Crystal	Space group	System	Theory	Remark	E_f [eV]
triclinic WTiMo2Te8	#1	Ti_Mo^{0} (site 1 of 2), 24-atom supercell, elemental reference states	PET-OMAD-S (machine-learned potential)	doubtful: it includes the strain energy of another functional's geometry	-1.1
cubic thallium manganese chloride	-	V_Tl^{0}, 30-atom supercell, elemental reference states	r2SCAN+rVV10	-	2.8
cubic ZnMo2O4	#227	V_O^{0}, O-rich chemical potentials	r2SCAN+U	-	5.0
BeCdSe2	I-42d	neutral Be vacancy, 32-atom cell, from the pure elements	r2SCAN	-	3.9
hexagonal KCuS	#194	Cu_i^{0}, 24-atom supercell, elemental reference states	HSE06	doubtful: it includes the strain energy of another functional's geometry	3.0
hexagonal Cu6ZnAl	#187	Zn_Cu^{0} (site 2 of 2), 24-atom supercell, elemental reference states	r2SCAN	-	0.1
monoclinic NbOBrI2	#5	V_O^{0}, 30-atom supercell, elemental reference states	SevenNet-0+D3(BJ) (machine-learned potential)	-	3.8
CuCd2GaTe4	I-4	neutral Te vacancy, Te-rich	r2SCAN+rVV10	-	2.7
tetragonal Pd12Au3Sb	#123	H_i^{0}, 32-atom supercell, elemental reference states	N12	doubtful: it includes the strain energy of another functional's geometry	-0.2
monoclinic Al2Se5	#12	V_Se^{0} (3-fold site), Se-rich environment, 42 atoms per supercell	SCAN+rVV10	doubtful: it includes the strain energy of another functional's geometry	3.5
monoclinic ordered In1.5Ga0.5NAs	#8	V_In^{0} (next to 1 N), 48-atom supercell, elemental reference states	N12	doubtful: it includes the strain energy of another functional's geometry	2.2
monoclinic alumina (Al2O3)	#6	V_O^{0} (site 3 of 9), Al-rich environment, 30 atoms per supercell	LAK	doubtful: it includes the strain energy of another functional's geometry	1.4